DFT results

Crystal  Space group  Method  Remark  Result
orthorhombic Li$_2$GeO$_3$  Cmc2$_1$  r²SCAN  -  unit cell volume (Z = 4) 253.4 Å³
ScNbSi  I4/mmm  r²SCAN  -  cell volume V (12 atoms) 221.6 Å³
trigonal ordered In$_{0.5}$Al$_{0.5}$P$_{0.5}$As$_{0.5}$  P3m1  PBEsol  -  unit cell volume (12 atoms) 289.0 Å³
double perovskite LuBa$_2$SbO$_6$  -  optB88-vdW  -  unit cell volume 594.6 Å³; number of formula units Z 4
orthorhombic BiCr$_2$Br$_2$I  Pmm2  rev-vdW-DF2  -  cell volume (Z = 1) 163.6 Å³; volume per atom 27.27 Å³
tetragonal InVHf$_2$  P4/mmm  SevenNet-l3i5 (machine-learned potential)  doubtful: it relaxed to a cell whose proportions differ from the given one's by over 8%  conventional cell volume (4 atoms) 78.35 Å³
monoclinic Al$_2$ZnAu$_2$Sr  C2/m  PET-OMat-S (machine-learned potential)  -  unit cell volume 254.3 Å³; number of atoms in the cell 12
AgIn5  P4/mmm  r²SCAN  -  cell volume V (Z = 1) 145.9 Å³
hexagonal WO3  P6/mmm  PET-OMAD-S (machine-learned potential)  -  unit cell volume (12 atoms) 180.6 Å³
trigonal CuCl  P$\bar{3}$  r²SCAN  -  volume of the conventional unit cell (16 atoms) 326.1 Å³; volume per atom 20.38 Å³
orthorhombic MoW$_2$S$_9$  Cmmm  r²SCAN  -  unit cell volume (Z = 2) 662.9 Å³; volume per atom 27.62 Å³
3R-Ta$_2$CS$_2$  -  r²SCAN+D3  -  unit cell volume (hexagonal axes, 15 atoms) 235.3 Å³
tetragonal Zn$_2$SnPb$_2$Se$_5$  I4mm  N12  -  unit cell volume (Z = 2) 505.6 Å³
monoclinic ordered CaAuMg$_{1.5}$Zn$_{0.5}$Ga  C2  r²SCAN  -  unit cell volume (20 atoms) 416.5 Å³
monoclinic Ga$_2$ZnTe$_4$  C2  PBE  -  volume of the unit cell (Z = 2) 440.8 Å³
trigonal ordered In$_{0.5}$Ga$_{0.5}$GeTe$_3$  P312  HSE06+D3(BJ)  -  unit-cell volume 288.2 Å³; number of atoms in the cell 10
C6H12N2O4  P-1  rVV10  -  cell volume V (24 atoms) 193.2 Å³
tetragonal Rh$_2$TiTa$_3$  P4mm  r²SCAN  -  unit-cell volume 97.96 Å³; number of formula units Z 1
Mg4PdTl  I422  HSE06  -  unit cell volume (12 atoms) 256.1 Å³
tetragonal Au$_3$Ca$_5$  I4/mcm  r²SCAN+rVV10  -  unit cell volume 872.6 Å³; number of formula units Z 4
tetragonal ordered In$_{0.5}$Al$_{0.5}$P$_{0.75}$As$_{0.25}$  P$\bar{4}$m2  PBEsol  -  cell volume 187.0 Å³; number of atoms in the cell 8
hexagonal Mn$_2$P  P$\bar{6}$2m  SevenNet-l3i5 (machine-learned potential)  -  conventional cell volume 104.5 Å³; number of formula units Z 3
tetragonal Ir$_2$ScB$_2$  I4/mmm  r²SCAN  -  unit cell volume (Z = 2) 123.1 Å³
TlGa3AlSb5  R3m  BLYP+D3(BJ)  -  conventional cell volume (hexagonal axes) 928.0 Å³; number of formula units Z 3